rooseveltite (BiAsO4) (at 300 K) was studied in r2SCAN meta-GGA, where its median phonon mean free path for heat conduction equals 6.1 nm, its median phonon group velocity (heat-carrying modes) equals 1.8 km/s and its κ-weighted median phonon relaxation time equals 3.3 ps.